Computed values

hybrid DFT (HSE06) gives LiMnI4 in P2/m a size of the largest magnetic moment inside any manganese atomic sphere of 4.36 Bohr magnetons and a size of the largest magnetic moment inside any iodine atomic sphere of 0.12 Bohr magnetons.